Calculated properties

r2SCAN meta-GGA run on platinum indium germanide (Pt2InGe) (Pmn2_1) finished: B0 = 146 GPa